AgV4S8 (space group Pm); r2SCAN+rVV10; E$_{hull}$ 21 meV per atom; cohesive energy of the solid 4.63 eV/atom; DOS at E$_{F}$ 0.16 per eV per atom; Sommerfeld constant without mass enhancement 4.9 mJ/(mol K²); crystallographic density D$_{x}$ 4.09 g cm⁻³
La2PdCu4Ga3 (space group P-4m2); r2SCAN; E$_{hull}$ 59 meV per atom; cohesive energy of the solid 4.06 eV/atom; DOS at E$_{F}$ 0.59 per eV per atom; Sommerfeld constant without mass enhancement 14.0 mJ/(mol K²); crystallographic density D$_{x}$ 7.68 g cm⁻³
orthorhombic Ba$_{6}$Au$_{2}$Al intermetallic (space group Immm); r2SCAN; E$_{hull}$ 39 meV per atom; cohesive energy of the solid 2.92 eV/atom; DOS at E$_{F}$ 0.77 per eV per atom; Sommerfeld constant without mass enhancement 16.29 mJ/(mol K²); crystallographic density D$_{x}$ 5.46 g cm⁻³; DFT+SOC formation energy -0.401 eV/atom
monoclinic sodium lithium beryllium fluoride Na$_{3}$LiBe$_{2}$F$_{8}$ (space group C2/c), element: Na; a learned potential, harmonic, at constant volume, on a structure that the potential relaxed and DFT didn't; harmonic heat capacity at 298 K by a learned potential 273 J/(mol K)
tetragonal cesium sodium telluride CsNaTe (space group P4/nmm); r2SCAN+rVV10; vib. entropy (50 K) 33.9 J/(mol K); vib. entropy (100 K) 72.0 J/(mol K); vib. entropy (200 K) 119.4 J/(mol K); vib. entropy (298 K) 148.2 J/(mol K); vib. entropy (600 K) 200.1 J/(mol K); vib. entropy (1000 K) 238.2 J/(mol K)
cubic TiTa$_{3}$ intermetallic (space group Fm$\bar{3}$m); r2SCAN; E$_{hull}$ 62 meV per atom; cohesive energy of the solid 7.08 eV/atom; DOS at E$_{F}$ 1.37 per eV per atom; Sommerfeld constant without mass enhancement 12.92 mJ/(mol K²); crystallographic density D$_{x}$ 13.73 g cm⁻³; DFT+SOC formation energy 0.049 eV/atom
Sr2ZrNbO6 (space group P4/mmm); r2SCAN; E$_{hull}$ 47 meV per atom; cohesive energy of the solid 6.57 eV/atom; DOS at E$_{F}$ 0.13 per eV per atom; Sommerfeld constant without mass enhancement 3.2 mJ/(mol K²); crystallographic density D$_{x}$ 5.50 g cm⁻³
co-substituted CoSn$_{3}$ (Pt on 4/8 Co sites, In on 10/24 Sn sites); r2SCAN; relative volume change upon formation from the pure elements -4.69 %; heat of formation (ΔH$_{form}$) -0.192 eV/atom; ΔE vs. competing phases 0.039 eV/atom
tetragonal CuAu$_{5}$Bi intermetallic (space group P4/mmm); r2SCAN; E$_{hull}$ 70 meV per atom; cohesive energy of the solid 3.28 eV/atom; DOS at E$_{F}$ 0.39 per eV per atom; Sommerfeld constant without mass enhancement 6.51 mJ/(mol K²); crystallographic density D$_{x}$ 15.24 g cm⁻³; DFT+SOC formation energy 0.063 eV/atom
orthorhombic Y$_{2}$TaCo$_{2}$ intermetallic (space group Immm); r2SCAN; E$_{hull}$ 100 meV per atom; cohesive energy of the solid 5.16 eV/atom; DOS at E$_{F}$ 0.77 per eV per atom; Sommerfeld constant without mass enhancement 9.05 mJ/(mol K²); crystallographic density D$_{x}$ 8.16 g cm⁻³; DFT+SOC formation energy -0.034 eV/atom
trigonal ZrMo$_{2}$SiC$_{4}$ (space group P3m1), -0.5% biaxial strain in the (11-20) plane; PBEsol+DMFT; linear specific heat coefficient γ 6.608 mJ/(mol K²)
monoclinic LGBO (Li$_{6}$Gd(BO$_{3}$)$_{3}$) (space group P2$_{1}$/c); r2SCAN; vib. entropy (50 K) 13 J/(mol K); vib. entropy (100 K) 59 J/(mol K); vib. entropy (200 K) 177 J/(mol K); vib. entropy (298 K) 287 J/(mol K); vib. entropy (600 K) 540 J/(mol K); vib. entropy (1000 K) 760 J/(mol K)
tetragonal Sc$_{2}$Mg$_{2}$Ru intermetallic (space group I4/mmm); PET-MAD, by thermodynamic integration; melting point predicted by a universal machine-learning interatomic potential 1267 K; heat of fusion by a universal potential 90.0 kJ/mol; volume change on fusion calculated with a universal interatomic potential 2.3 %
orthorhombic RhInGa intermetallic (space group Pnma); r2SCAN; E$_{hull}$ 25 meV per atom; cohesive energy of the solid 4.07 eV/atom; DOS at E$_{F}$ 0.30 per eV per atom; Sommerfeld constant without mass enhancement 2.10 mJ/(mol K²); crystallographic density D$_{x}$ 9.44 g cm⁻³
tetragonal La$_{15}$Y$_{4}$Sc intermetallic (space group P4/mmm); r2SCAN; E$_{hull}$ 8 meV per atom; cohesive energy of the solid 3.97 eV/atom; DOS at E$_{F}$ 0.86 per eV per atom; Sommerfeld constant without mass enhancement 40.4 mJ/(mol K²); crystallographic density D$_{x}$ 5.61 g cm⁻³
monoclinic Mg$_{2}$Ag$_{2}$Au intermetallic (space group C2/m); r2SCAN; E$_{hull}$ 49 meV per atom; cohesive energy of the solid 2.82 eV/atom; DOS at E$_{F}$ 0.27 per eV per atom; Sommerfeld constant without mass enhancement 3.15 mJ/(mol K²); crystallographic density D$_{x}$ 8.69 g cm⁻³; DFT+SOC formation energy -0.304 eV/atom